compound; space group; functional; result
IrGaGe2 (iridium gallium germanide); Cmcm; r2SCAN meta-GGA; "C11 218 GPa; C12 101 GPa; C13 116 GPa; C22 294 GPa; C23 59.3 GPa; C33 204 GPa"
TiPdPtCu; I-4m2; r2SCAN meta-GGA; "C11 275 GPa; C12 175 GPa; C13 168 GPa; C33 286 GPa; C44 109 GPa; C66 136 GPa"
TiNiP2 (titanium nickel phosphide); Pnma; r2SCAN meta-GGA; "C11 247 GPa; C12 99.3 GPa; C13 88.6 GPa; C22 306 GPa; C23 113 GPa; C33 244 GPa"
Ti5O9 (titanium oxide); P-1; r²SCAN+U; "C24 -15.0 GPa; C25 -7.1 GPa; C26 1.1 GPa; C34 -3.5 GPa; C35 3.3 GPa; C36 -16.7 GPa"